DFT results

MgO4Sb2 (space group P42/mbc, No. 135), native Mg interstitial, defect formation energy minimized over growth conditions by r2SCAN with HSE06 band edges (remark: further charges may be stable) => E_form (EF at midgap) 3.81 eV
rock-salt SnP (space group Fm-3m) by PBEsol => shear modulus of elasticity 47 GPa, Young's modulus of elasticity 119 GPa
AuInNb2 (space group I4/mmm, No. 139) by r2SCAN (remark: metallic, and in good metals electrons carry most of the heat) => B/G 3.37, compressional wave velocity 4.51 km s⁻¹, transverse wave speed cT 2.08 km s⁻¹, mean acoustic wave velocity 2.34 km s⁻¹, Debye temperature θD 265 K, amorphous limit of the lattice thermal conductivity 0.70 W/m·K
B2LaRu3 (space group P6/mmm, No. 191) by r2SCAN => 1D u_rms(La) at 298 K 0.111 Å, 1D u_rms(Ru) at 298 K 0.065 Å, 1D u_rms(B) at 298 K 0.075 Å
IrO6PtSr2 (space group C2/m, No. 12) by r2SCAN shifted to the HSE06 gap => theoretical E_onset − Eg 0.07 eV, direct-transition absorption onset at α = 10 × 10⁴ cm⁻¹ 1.33 eV, direct absorption coefficient at 589 nm 38 per μm, ideal PCE at 0.5 μm absorber thickness (direct transitions only) 30.9 %
orthorhombic Ag3Sn(001) covered by tetragonal YSi2(103) by r2SCAN+rVV10 => work of interfacial separation 1.37 J/m^2, shortest interatomic distance across the interface 2.44 Å, contact potential -0.05 eV
Cu3Pd2Ti2 (space group C2/m, No. 12) by r2SCAN => shear modulus of elasticity 52.0 GPa, Young's modulus of elasticity 141 GPa, Poisson coefficient 0.36, calculated density 8.60 g/cm³, bulk modulus −V(∂P/∂V) 166 GPa, universal anisotropy index A^U 3.6
KSbTe2 (100) surface (space group Fd-3m, No. 227) by r2SCAN => VBM depth below vacuum 4.43 eV